Q: What does GGA-PBEsol give for Mg2ZnS3 (P63/mcm)?
A: The unit cell volume is 221.7 Å³ and the number of formula units Z is 2.

Task: estimate the r²SCAN result for Sr<sub>2</sub>Ag<sub>2</sub>TeSBr<sub>2</sub> (Imma, no. 74).
Answer: volume of the conventional unit cell 860.7 Å³ and number of formula units Z 4

Task: estimate the r²SCAN result for famatinite-type InGa<sub>3</sub>P<sub>4</sub> (I-42m, no. 121).
Answer: unit cell volume 344.2 Å³, number of formula units Z 2 and volume per atom 21.51 Å³

Task: estimate the GGA-PBEsol result for ZrTiMo<sub>2</sub>C<sub>4</sub> (C2/m, no. 12).
Answer: unit cell volume 170.4 Å³, number of formula units Z 2 and volume per atom 10.65 Å³

Task: estimate the SevenNet-l3i5 (machine-learned potential) result for LaAgSeTe (R-3m).
Answer: cell volume (hexagonal axes) 718.2 Å³ and number of atoms in the cell 24

Task: estimate the GGA-PBE result for KAu<sub>4</sub>SnGe (Ima2, no. 46).
Answer: unit-cell volume 662.4 Å³ and number of formula units Z 4

Q: What does r²SCAN+U give for Li<sub>2</sub>NpSnCl<sub>8</sub> (P-1, no. 2)?
A: The unit cell volume is 338.3 Å³ and the number of formula units Z is 1.

Q: What does PET-OMAD-S (machine-learned potential) give for Pb2SeS (P4/mmm)?
A: The cell volume is 108.4 Å³ and the number of atoms in the cell is 4.

Q: What does GGA-PBE give for SrSc<sub>2</sub>TiO<sub>6</sub> (R32, no. 155)?
A: The volume of the unit cell (hexagonal axes, 30 atoms) is 390.1 Å³ and the volume per atom is 13.00 Å³.

Q: What does GGA-PBEsol give for Hf<sub>4</sub>SnGeSi<sub>2</sub>O<sub>16</sub> (P-4m2, no. 115)?
A: The unit cell volume is 277.4 Å³, the number of atoms in the cell is 24 and the volume per atom is 11.56 Å³.

Q: What does r²SCAN give for La<sub>3</sub>Ru<sub>2</sub>Ge<sub>3</sub> (Cmcm, no. 63)?
A: The unit-cell volume is 737.0 Å³ and the number of formula units Z is 4.

Task: estimate the GGA-PBEsol result for VN (vanadium nitride) (Fm-3m, no. 225).
Answer: volume of the conventional unit cell (Z = 4) 67.60 Å³